[revTPSS] Rh2O3 (rhodium(III) oxide) in R-3c: unit cell volume (hexagonal axes) = 318.9 Å³, number of atoms in the cell = 30
[GGA-PBEsol] As2BaIr2 in I4/mmm (remark: doubtful: it relaxed to a cell whose proportions differ from the given one's by over 8%): unit cell volume (Z = 2) = 208.2 Å³, volume per atom = 20.82 Å³
[rigid-ion Morse (force field)] Mg4ZrSiO8 in C2/m: unit cell volume (28 atoms) = 311.2 Å³, volume per atom = 11.11 Å³
[r²SCAN] Ba5Mg in Cmmm: unit cell volume = 673.9 Å³, number of formula units Z = 2
[GGA-PBEsol] BCIn2W2 in Amm2: unit cell volume = 174.3 Å³, number of formula units Z = 2
[r²SCAN] CuIrSi2 in P-3m1: unit cell volume = 1138 Å³, number of atoms in the cell = 80
[r²SCAN] Co6Ge2Si in Amm2: unit cell volume (Z = 2) = 204.7 Å³, volume per atom = 11.37 Å³
[MACE-MPA-0+D3(BJ) (machine-learned potential)] Zr3Se2SH3Cl3 in Cm: unit cell volume = 444.0 Å³, number of atoms in the cell = 24
[r²SCAN] CoFeK2Te3 in Cm: unit cell volume (Z = 2) = 430.6 Å³
[r²SCAN] Hf2Ta4VW6 in R-3m: unit cell volume (hexagonal axes, Z = 3) = 689.5 Å³, volume per atom = 17.68 Å³
[r2SCAN+rVV10] GdI3 (gadolinium iodide) in C2/m: unit cell volume (16 atoms) = 694.2 Å³
[r²SCAN] AgGa2Al3 in C2/m: unit cell volume = 396.5 Å³, number of atoms in the cell = 24, volume per atom = 16.52 Å³
[AM05] NaCl-type barium sulfide: unit cell volume (Z = 4) = 259.1 Å³, volume per atom = 32.39 Å³
[PBE+D3(BJ)] SSeTi in P3m1: unit cell volume = 118.3 Å³, number of formula units Z = 2, volume per atom = 19.72 Å³
[GGA-PBEsol] LiC6 in P6/mmm: unit cell volume = 58.82 Å³, number of formula units Z = 1, volume per atom = 8.403 Å³
[r²SCAN] Hf3ZrO in Cm: unit cell volume (Z = 4) = 371.6 Å³